Au-Sn compound AuSn2 (space group Fm-3m) / PW91 / unit cell volume 314.7 Å³ / number of atoms in the cell 12
gallium lutetium indium oxide (GaLuIn2O6) (space group R3) / PBEsol / unit cell volume (hexagonal axes, Z = 3) 361.7 Å³ / volume per atom 12.06 Å³